{"formula": "Zn3PtO5", "sg": "No. 12", "xc": "DFT (r2SCAN)", "unit cell volume [Å³]": 391.3, "number of atoms in the cell": 36}
{"formula": "Mg5O2Te3", "sg": "I-4m2", "xc": "DFT (PBEsol)", "unit cell volume (Z = 2) [Å³]": 447.3}